Computed values

Task: estimate the GFN1-xTB (tight binding) result for Pb4SSe3 in I4/mmm, #139.
Answer: unit cell volume 803.3 Å³ and number of atoms in the cell 32

Task: estimate the DFT (r2SCAN) result for Hf2GeSiTe2 in P-4m2.
Answer: volume of the unit cell 140.4 Å³ and number of formula units Z 1